Formula; Symmetry; Case; Theory; Remark; Result
tetragonal PtSe; P42/mmc; (102) surface plane, terminated by half a plane of Pt, with PtSe2 beneath; r2SCAN; -; specific surface energy 0.85 J m-2
orthorhombic SrLa2Te3; Immm; -; r2SCAN+rVV10; -; compression modulus 52 GPa
tetragonal BeZnS2; I-42d; -; r2SCAN; -; calculated Eg^dir 3.577 eV
hexagonal BaPt5; P6/mmm; (0001) surface plane, BaPt2-terminated, with 3 Pt beneath; r2SCAN; -; work function 3.60 eV
MnNb3O4; Pm-3n; -; r2SCAN; -; V/N 12.2 Å3/atom
ZnxCd1−xSe (x = 0.5625)–CdSe heterointerface, strained to MgS0.0625Se0.9375 (001); -; -; HSE06 + SOC; -; "CBO (CdSe − Zn0.5625Cd0.4375Se) -0.382 eV; VBO (Zn0.5625Cd0.4375Se − CdSe) -0.045 eV; calculated energy gap of Zn0.5625Cd0.4375Se 1.747 eV; calculated energy gap of CdSe 1.320 eV"
alpha-quartz silica; -; C_Si-N_O associate; HSE06; C_Si–N_O(+2) has rearranged away from the named sites; total magnetization for charge state q = +2 1 μB
rhombohedral LiMnScTi3O8; R3m; -; r2SCAN; -; magnetic moment 0.00 μB/atom
trigonal AgScP2Se6; P-31c; -; r2SCAN+rVV10; -; "exfoliation energy normalised by in-plane area 16.7 meV Å⁻²; per-atom exfoliation energy 60 meV per atom; single-layer ionization energy (IE) 5.94 eV; monolayer EA 4.03 eV"
SrB2O4; Pbcn; F on O's site, site 8d at 0.09 0.24 0.59; r2SCAN with HSE06 band edges; -; "E_ZPL (hole capture, initial charge -1) 4.52 eV; Franck–Condon relaxation energy on hole trapping by the -1 charge state 2.61 eV; mean phonon energy of the q → q + 1 hole-capture transition with q = -1 77 meV; classical nonradiative hole-trapping barrier (defect charge -1 before capture) 0.35 eV; luminescence band maximum for radiative capture of a hole by the defect with charge -1 1.90 eV; emission bandwidth at 300 K for hole capture by a center of charge -1 1.11 eV"
orthorhombic SrTi2N3; Immm; -; r2SCAN; -; E_f -1.67 eV atom⁻¹
TaVPt2; P4/mmm; -; r2SCAN; -; "imaginary part of the interband dielectric function at 0.5 eV 36; imaginary part of the interband dielectric function at 0.75 eV 41; imaginary part of the interband dielectric function at 1 eV 44; imaginary part of the interband dielectric function at 1.25 eV 40; imaginary part of the interband dielectric function at 1.5 eV 34; imaginary part of the interband dielectric function at 2 eV 28"
Dy2Au3Ga5; Ibam; -; r2SCAN; -; E_f -0.65 eV atom⁻¹
monoclinic Li2In2SiS6; Cc; conduction electrons; HSE06 + SOC; -; "peak τ-scaled power factor σS²/τ at 300 K 2.5 ×10¹⁰ W/(m K² s); peak τ-scaled power factor σS²/τ at 600 K 6.8 ×10¹⁰ W/(m K² s); peak τ-scaled power factor σS²/τ at 900 K 11 ×10¹⁰ W/(m K² s)"
orthorhombic Pd6Au2Si; Amm2; -; r2SCAN; -; V/N 15.4 Å3/atom
tetragonal RaVSi2O7; I4/mmm; -; HSE06; -; max abs(m) in V atomic spheres 0.69 μB
Hf2IrN2; I4/mmm; -; r2SCAN; -; "lowest plasmon excitation energy 16.65 eV; interband absorption edge 0.36 eV; solar absorptance of an opaque sample 53 %; visible light transmittance of a 10 nm film 55 %"
tetragonal Li2Pd2H; P4/mmm; -; r2SCAN; -; E_f -0.39 eV atom⁻¹
monoclinic Na5GeP3; P21/c; at T = 300 K; r2SCAN; -; "50% thermal conductivity accumulation frequency at 100 nm grain size 47 cm-1; 90% thermal conductivity accumulation frequency at 100 nm grain size 184 cm-1"
monoclinic Hf5Ta2C7; C2/m; -; PBEsol; -; DOS within ~0.4 eV of EF 0.228 states/eV per atom
cubic ScZr6N8; Fm-3m; -; r2SCAN; -; V/N 12.5 Å3/atom
trigonal Cs3Sr2CaBr9; P-3m1; -; r2SCAN+rVV10 shifted to the HSE06 gap; -; "direct-transition absorption onset at α = 1 × 10⁴ cm⁻¹ 5.77 eV; calculated absorption onset energy minus bandgap 0.26 eV; direct-transition absorption onset at α = 10 × 10⁴ cm⁻¹ 6.41 eV; absorption coefficient at 589 nm from direct transitions 0.00 per μm; ideal solar cell efficiency η (thickness L = 0.5 μm, direct absorption) 0.0 %"
hexagonal Ni2In; -; -; r2SCAN; -; "main component Vzz of the EFG tensor at In 7.36 ×10²¹ V/m²; EFG asymmetry parameter η at the In site 0.00; In NQCC (absolute value) 137 MHz; In NQR frequency ν_NQR (highest line) 22.9 MHz"
spinel cadmium aluminate; -; +4.5% shear, axes [110] and [001]; r2SCAN; -; "minimum optical phonon frequency ω_min at the Γ point (imaginary modes negative) 140.3 cm-1; mean electronic dielectric constant ε∞ 3.452; orientationally averaged refractive index in the long-wavelength limit 1.858"
tetragonal TlSn2Br5; I4/mcm; conduction electrons; HSE06 + SOC; -; peak relaxation-time-normalized power factor at 600 K with S at least 100 μV K⁻¹ in absolute value 19 ×10¹⁰ W/(m K² s)
RuTeSe; P21/c; -; r2SCAN; -; "n-type DOS effective mass 2.2 m_0; CB effective density of states at 300 K 8.3e+19 cm^-3; energy difference between the first and second conduction bands 0.00 eV; hole effective mass mp* 0.63 m_0; DOS effective mass m*_DOS (holes) 1.1 m_0; effective DOS Nv (T = 300 K) 2.7e+19 cm^-3"
trigonal CsKSbF6; P3m1; in the unit cell of CsKBiF6; SevenNet-0 (machine-learned potential); -; minimum optical phonon frequency ω_min at the Γ point (imaginary modes negative) -42.42 cm-1
tetragonal ordered Hf0.5Zr0.5SiO4; I-4m2; at T = 600 K; r2SCAN; -; "lattice thermal conductivity along the a axis 8.0 W m⁻¹ K⁻¹; lattice contribution to the b-axis thermal conductivity 8.0 W m⁻¹ K⁻¹; κ_lat (c axis) 8.7 W m⁻¹ K⁻¹"
monoclinic MnP4O11; P21/c; -; r2SCAN+U; -; "main component Vzz of the EFG tensor at Mn -0.68 ×10²¹ V/m²; EFG asymmetry parameter η at the Mn site 0.95; Mn NQCC (absolute value) 5.45 MHz; Mn NQR frequency ν_NQR (highest line) 1.45 MHz"
orthorhombic LuY7O12; I212121; -; HSE06; -; "electronic contribution to the dielectric constant 3.52; refractive index n 1.88; birefringence δ 0.001; reflectance R (hν < Eg) 0.093; electronic polarizability αe 32.2 Å³ per formula unit"
tetragonal PbLa2Se4; I-42d; -; HSEsol; without LO-TO splitting; maximum zone-center phonon frequency (no LO-TO splitting) 174 cm-1
NiPt3Zn2; P4/mmm; -; r2SCAN; -; "Ni 3d partial density of states at the Fermi level per eV per Ni atom 0.87; Pt 5d partial density of states at the Fermi level per eV per Pt atom 0.33; Zn 3d partial density of states at the Fermi level per eV per Zn atom 0.007"